BaMnV<sub>2</sub>O<sub>8</sub> (space group P-3, No. 147) by r²SCAN+U -> depth of the opposite-spin VBM below the overall VBM 0.02 eV, absolute difference between majority- and minority-spin CBM energies 0.39 eV
cubic trihafnium tetranitride, Sc substitutional on Hf by r²SCAN with HSE06 band edges -> trap level E<sub>t</sub> − E<sub>v</sub> (0/-) 0.01 eV, trap depth E<sub>c</sub> − E<sub>t</sub> (0/-) 1.94 eV
rock salt-type HfC(001)–Pb(111) interface by r²SCAN+rVV10 -> ideal work of separation 1.04 J m⁻², W<sub>ad</sub> (capped at 2γ_metal) 0.93 J m⁻², Young's contact angle 0 deg, interfacial distance 2.79 Å
Cu<sub>4</sub>ZrTe<sub>4</sub> (space group I-42m, No. 121) by r²SCAN+rVV10 -> r.m.s. amplitude of thermal vibration of Cu along the c-axis at T = 298 K 0.113 Å, rms vibrational amplitude of copper in a direction perpendicular to c at 298 K 0.119 Å, r.m.s. amplitude of thermal vibration of Zr along the c-axis at T = 298 K 0.077 Å, rms vibrational amplitude of zirconium in a direction perpendicular to c at 298 K 0.081 Å, r.m.s. amplitude of thermal vibration of Te along the c-axis at T = 298 K 0.098 Å, rms vibrational amplitude of tellurium in a direction perpendicular to c at 298 K 0.099 Å
glassy Te<sub>0.78</sub>Ge<sub>0.14</sub>Se<sub>0.08</sub> by r²SCAN+rVV10 (remark: a learned potential made the glass) -> harmonic phonon specific heat at 100 K 0.175 J g⁻¹ K⁻¹, harmonic phonon specific heat at 150 K 0.194 J g⁻¹ K⁻¹, harmonic phonon specific heat at 200 K 0.202 J g⁻¹ K⁻¹, harmonic phonon specific heat at 250 K 0.207 J g⁻¹ K⁻¹, harmonic phonon specific heat at room temperature 0.209 J g⁻¹ K⁻¹, harmonic phonon specific heat at 400 K 0.212 J g⁻¹ K⁻¹
glassy Zn<sub>0.63</sub>Hf<sub>0.28</sub>Ga<sub>0.09</sub>O<sub>1.33</sub> by r²SCAN with HSE06's shift (remark: a learned potential made the glass) -> n(633 nm) 2.005
VSI (space group P2<sub>1</sub>/m, No. 11) by r²SCAN+rVV10 -> average V Bader charge 1.46 e, average S Bader charge -1.02 e, average I Bader charge -0.44 e
LaNiBi (space group F-43m, No. 216), temperature: 900, bands: hse06, carriers: electrons, doping: 19 by r²SCAN's bands fitted to HSE06's (with spin-orbit coupling) -> E<sub>g</sub> used (HSE06+SOC) 0.38 eV
YAg (space group Pnma, No. 62) by r2SCAN -> Y 4d electron count per atom (filled states) 2.1, E<sub>F</sub>-referenced center of mass of the occupied Y 4d partial DOS -1.78 eV, Ag 4d electron count per atom (filled states) 9.7, E<sub>F</sub>-referenced center of mass of the occupied Ag 4d partial DOS -5.43 eV
Ir<sub>2</sub>ZnSi (space group P4/mmm, No. 123) by r2SCAN -> V<sub>zz</sub>(Zn) -0.21 ×10²¹ V/m², Zn-site field-gradient asymmetry parameter 0.00, magnitude of the Zn quadrupole coupling constant 0.606 MHz, highest ν<sub>NQR</sub>(Zn) 0.182 MHz, Si-site field-gradient asymmetry parameter 0.00
SrBiF<sub>7</sub> (space group P2<sub>1</sub>/m, No. 11) by r2SCAN -> mean vibrational wavenumber of the Sr sublattice 123 1/cm, mean vibrational wavenumber of the Bi sublattice 167 1/cm, mean vibrational wavenumber of the F sublattice 292 1/cm
Ga<sub>4</sub>Al<sub>2</sub>As<sub>3</sub>P<sub>3</sub> (space group P3m1, No. 156) by r2SCAN -> hole conductivity effective mass (directional harmonic mean) 0.266 m₀
Al7BN8 (space group Cm), Zr on Al's site, site 4b at 0.34 0.24 0.17, in the growth that favours it most by r²SCAN with HSE06 band edges -> defect formation energy E^f for a mid-gap Fermi level 1.43 eV
ZrNb<sub>2</sub>O<sub>6</sub> (space group P4<sub>2</sub>/mnm, No. 136) by HSE06 -> Young's modulus calculated with HSE06 260 GPa, G<sub>HSE06</sub> 99 GPa, bulk modulus B 238 GPa
cubic perovskite barium lithium fluoride by BLYP -> enthalpy of formation -3.62 eV per atom
TiNb<sub>2</sub>Te<sub>6</sub> (space group C2/m, No. 12) by r²SCAN+rVV10 -> shear elastic modulus 22.1 GPa, E 52.9 GPa, Poisson's ratio σ 0.20, ρ<sub>calc</sub> 6.76 g/cc, hydrostatic bulk modulus 25.0 GPa, universal anisotropy factor A<sub>U</sub> 1.9
InTa2S6 (space group P-3m1) by r2SCAN -> colour parameter L* 67, color coordinate a* -3, CIE b* -4, CIE 1976 a,b chroma 5
La<sub>3</sub>Y<sub>3</sub>ScSe<sub>8</sub> (space group R-3m, No. 166), neutral La-site vacancy, vs. pure elements, 30 atoms/cell by BEEF-vdW (remark: doubtful: it includes the strain energy of another functional's geometry) -> ΔE<sub>f</sub> 1.36 eV
BaPtCl6 (space group R-3m) by r²SCAN+rVV10 -> V<sub>zz</sub>(Ba) -8.66 ×10²¹ V/m², Ba-site field-gradient asymmetry parameter 0.00, magnitude of the Ba quadrupole coupling constant 49.4 MHz, highest ν<sub>NQR</sub>(Ba) 24.7 MHz, V<sub>zz</sub>(Cl) 27.3 ×10²¹ V/m², Cl-site field-gradient asymmetry parameter 0.30
CaV(CO<sub>3</sub>)<sub>2</sub> (space group R-3, No. 148) by r²SCAN+U -> depth of the opposite-spin VBM below the overall VBM 2.93 eV, absolute difference between majority- and minority-spin CBM energies 0.20 eV
W<sub>2</sub>MoSe<sub>4</sub>S<sub>2</sub> (space group P3m1, No. 156) by r²SCAN+rVV10 shifted to the HSE06 gap -> n<sub>⊥c</sub> (λ = 589 nm) 4.66, n (E ∥ c, λ = 589 nm) 3.17
Ga<sub>14</sub>AlSn (space group P4/mmm, No. 123) by r2SCAN -> V<sub>zz</sub>(Al) 0.56 ×10²¹ V/m², Al-site field-gradient asymmetry parameter 0.00, magnitude of the Al quadrupole coupling constant 1.99 MHz, highest ν<sub>NQR</sub>(Al) 0.598 MHz, V<sub>zz</sub>(Sn) 5.86 ×10²¹ V/m², Sn-site field-gradient asymmetry parameter 0.00
Ba<sub>2</sub>CuZnCr<sub>2</sub>F<sub>14</sub> (space group C2/c, No. 15) by r²SCAN+U -> site-resolved magnetic moment (Cu) -0.80 μ_B, site-resolved magnetic moment (Cr) 2.39 μ_B
Li<sub>4</sub>OCl<sub>2</sub> (space group I4/mmm, No. 139) by G₀W₀@r²SCAN -> computed smallest vertical QP gap minus fundamental QP gap (G₀W₀ without e–h interaction) 0.45 eV
La<sub>4</sub>AuGaN (space group Cmcm, No. 63) by r2SCAN -> V<sub>zz</sub>(Ga) 3.55 ×10²¹ V/m², Ga-site field-gradient asymmetry parameter 0.15, magnitude of the Ga quadrupole coupling constant 14.7 MHz, highest ν<sub>NQR</sub>(Ga) 7.37 MHz, V<sub>zz</sub>(N) 2.25 ×10²¹ V/m², N-site field-gradient asymmetry parameter 0.05
ordered In<sub>0.5</sub>Ga<sub>0.5</sub>N (space group Pmc2<sub>1</sub>, No. 26), In-site vacancy by r²SCAN with HSE06 band edges -> no-phonon line energy for electron trapping by the defect in charge state +3 0.84 eV, lattice reorganization energy λ (e⁻ capture, initial q = +3) 0.46 eV, mean energy of the phonons coupled to electron capture by a center of charge +3 65 meV, Huang–Rhys factor S (lower bound, electron capture, q = +3) 7.0, classical NMP barrier (e⁻ capture, initial charge state +3) 0.08 eV
LiCaN (space group P4<sub>2</sub>/mmc, No. 131) by PBEsol -> Debye temperature from elastic constants 566.3 K
Zn<sub>5</sub>GaAl<sub>6</sub> (space group P2/m, No. 10) by r2SCAN -> reflectance dip wavelength 650 nm, R<sub>min</sub> at the reflectivity dip 74 %
CaAu<sub>2</sub>S<sub>2</sub> (space group I4<sub>1</sub>/amd, No. 141) by r2SCAN -> total (electronic + ionic) dielectric constant 16.5
K6SbO5Br (space group F-43m) by r²SCAN+rVV10 shifted to the HSE06 gap -> long-wavelength index of refraction 1.61, ε<sub>inf</sub> 2.59, refractive index n (λ = 589 nm) 1.65, E<sub>onset</sub> (direct absorption, α = 1/μm) 2.59 eV, computed optical absorption onset relative to E<sub>g</sub> 0.06 eV, E<sub>onset</sub> (direct absorption, α = 10/μm) 4.68 eV
AgAlTe2 (space group I-42d), +1.6% biaxial strain in the (110) plane, other dimensions held by HISS+SOC -> computed band gap 2.11 eV [experimental value: unstrained AgAlTe2 (chalcopyrite, I-42d): band gap 2.27 eV (300 K)]
Cu2MnAlSe4 (space group I-4) by r²SCAN with spin–orbit coupling -> spin magnetization 0.26 T